Simulation summary

compound & symmetry & system & method & result \\
\hline
monoclinic PtAgTeO$_6$ & No. 15 & - & r²SCAN & m$_h$* at 17° from [101] 1.6 m0; effective mass of holes in the b direction 2.0 m0; m$_h$* at 16° from [10−1] 2.4 m0 \\
Al$_4$Ag$_2$La$_3$ & - & (001) slab, with a thickness of about 8 Å, orientation given in the ordered crystal's own axes & HSE06 & N(E) within ~0.2 eV of E$_F$ 0.332 states/eV per atom \\
MgCd2S3 & Imm2 & - & r2SCAN shifted to the HSE06 gap & E$_{onset}$ (direct absorption, α = 1/μm) 2.84 eV; calculated optical absorption onset relative to E$_g$ 0.06 eV; E$_{onset}$ (direct absorption, α = 10/μm) 3.89 eV; linear absorption coefficient (direct transitions, 589 nm) 0.00 per μm; ideal solar cell efficiency for a 0.5 μm thick absorber with direct absorption only 6.6 % \\
orthorhombic AgNa$_4$F$_5$ & No. 71 & silver self-interstitial & HSE06 & (1+/1-) thermodynamic transition level above the valence band edge 2.67 eV; (1+/1-) thermodynamic transition level below the conduction band edge 1.01 eV \\